formula  symmetry  method  result
KAgAmTe₃  Cmcm, #63  r²SCAN+rVV10  band center ε_5f − EF of occupied Am states -0.86 eV; Te 5s PDOS per atom integrated over occupied states 1.7; band center ε_5s − EF of occupied Te states -10.39 eV; Te 5p PDOS per atom integrated over occupied states 4.5; band center ε_5p − EF of occupied Te states -1.77 eV
C₁₁H₉N₃  P1̄, #2  r²SCAN+rVV10  electron effective mass along an axis tilted 22 degrees from [11̄1] 3.9 m_e; electron effective mass along an axis tilted 18 degrees from [101̄] 7.9 m_e; electron effective mass at 9° from the b axis 26 m_e